r2SCAN+U gives rhombohedral Zn2Al3CrO8 (R-3m) a density of states effective mass for electrons of 1.5 m₀, an effective density of states at the conduction band edge at 300 K of 4.7e+19 per cm³, an energy distance to the next-lowest conduction band with the same spin orientation of 0.06 eV, a valence-band hole effective mass of 8.8 m₀, a valence-band density-of-states effective mass of 9.7 m₀ and an effective density of states in the valence band at 300 K of 7.6e+20 per cm³.

DFT (r2SCAN) gives the (001) monoclinic LiAl16Te8S16 surface (Cm) (remark: may be polar) an E_surf of 0.39 J/m^2.

DFT (r2SCAN) gives monoclinic disodium trisilicate (Na2Si3O7) (C2/c) an E above hull of 62 meV/atom, a cohesive energy of 5.74 eV atom⁻¹ and a crystallographic density D_x of 3.31 g/cm³.

r2SCAN+U predicts that 2H-CuCoO2 has an elastic shear modulus of 74 GPa and a Young's modulus of 198 GPa.

DFT (r2SCAN) predicts that the (10-14) rhombohedral TiTa4N5 surface (R-3m) has an E_surf of 2.62 J/m^2.

r2SCAN with HSE06 band edges gives the Y vacancy (V_Y) in rhombohedral Y4Ti3GeO14 (R-3m) (site 3a: 0 0 0) a no-phonon line energy for electron trapping by the defect in charge state +3 of 3.68 eV.

BEEF-vdW predicts that cubic ZrCo3B (Pm-3m) has a lowest optical-branch frequency at the BZ center (negative for an imaginary mode) of 122.3 cm⁻¹.

DFT (r2SCAN) gives cubic CaCu3Pt4O12 (Im-3) a highest spin moment in any atom-centred sphere of 0.61 μB.

DFT (r2SCAN) predicts that orthorhombic TaVMo2B4 (Amm2) has a smallest boron–boron separation d_min of 1.79 Å, a nearest-neighbour V–B distance of 2.28 Å, a nearest-neighbour Mo–B distance of 2.31 Å and a nearest-neighbour Ta–B distance of 2.34 Å.

DFT (r2SCAN) gives monoclinic Ba3Zn4Sn2 (C2/m) a cell volume per atom of 30.8 Å^3/atom.

rev-vdW-DF2 predicts that the neutral Nb vacancy (V_Nb) in tetragonal potassium hexachloroniobate(IV) (K2NbCl6) (P4/mnc) (36-site supercell, all Δμ = 0 relative to the elemental phases) (remark: doubtful: it includes the strain energy of another functional's geometry) has a formation energy of 5.23 eV.

DFT (r2SCAN) gives orthorhombic BaNiSn2 (Cmmm) a cell volume per atom of 26.4 Å^3/atom.

r2SCAN+rVV10 gives monoclinic Na3CrTi2Te6 (C2/m) an E above hull of 17 meV/atom, a cohesive energy of 3.55 eV atom⁻¹ and a crystallographic density D_x of 5.13 g/cm³.

DFT (r2SCAN) predicts that xenotime-type scandium orthoarsenate has an E_f of -2.47 eV atom⁻¹.

DFT (r2SCAN) gives CaZn2GeSi (I-4m2) a DOS near E_F (about ±0.2 eV) of 0.165 states/eV per atom, a direction-averaged Drude plasma frequency of 5.503 eV, a basal-plane Drude plasma energy ħω_p of 6.617 eV, a free-carrier plasma energy in the c direction of 1.807 eV, an orientationally averaged ρλ figure of merit of 17.89 10⁻¹⁶ Ω m² and a ρλ figure of merit for basal-plane transport of 12.47 10⁻¹⁶ Ω m².

r2SCAN+rVV10 gives SnS (Cmc21) an average atomic basin volume of tin from Bader analysis of 23.0 Å^3 and an average atomic basin volume of sulfur from Bader analysis of 26.4 Å^3.

r2SCAN+rVV10 gives monoclinic K2PoCl8 (C2/m) a ΔE(VB1–VB2) of 0.00 eV.

r2SCAN+U predicts that NpAm2O6 (P-3m1) has an electronic density of states at the Fermi level N(E_F) of 0.58 per eV per atom.

DFT (r2SCAN) gives tetragonal Ni2MnGa (I4/mmm) a net spin moment of 1.18 μB/atom. In experiments on Ni2MnGa (Fm-3m), the saturation moment per atom is 1 μB (bulk samples).

DFT (r2SCAN) gives the neutral Cu vacancy (V_Cu) (7-fold site) in hexagonal YCu3Ga2 (P6_3/mmc) (36-site supercell, all Δμ = 0 relative to the elemental phases) a formation energy of 0.69 eV.

r2SCAN + spin-orbit coupling predicts that holes in In3AsSe3 (Cm) (remark: The undoped crystal's own electrons and holes change the coefficient by 10 μV/K or more up to 10¹⁸ per cm³ at 600 K and up to 10¹⁹ at 900 K, and the second set's often at heavier doping and lower temperature too. Those values, of which some even have their sign reversed, hang on the gap, and on giving electrons and holes the same relaxation time. r2SCAN usually makes a gap too narrow. HSE06 gives these bands a gap of 0.91 eV) has a maximum power factor per unit relaxation time (PF/τ) at 300 K of 14 ×10¹⁰ W/(m K² s), a maximum power factor per unit relaxation time (PF/τ) at 600 K of 22 ×10¹⁰ W/(m K² s) and a maximum power factor per unit relaxation time (PF/τ) at 900 K of 26 ×10¹⁰ W/(m K² s).

DFT (r2SCAN) predicts that olivine-type sodium tetrachlorozincate has a mass-specific isochoric heat capacity at 298 K of 0.653 kJ/(kg K).

DFT (r2SCAN) predicts that orthorhombic Pt6Cu5Au (Immm) has an ε″ (interband, 3 eV) of 12 and an ε″ (interband, 5 eV) of 4.8.

DFT (r2SCAN) gives the (010) surface of MgPdSi (P21/c) (ending in MgPdSi over MgPdSi) an E_vac − E_F of 4.23 eV.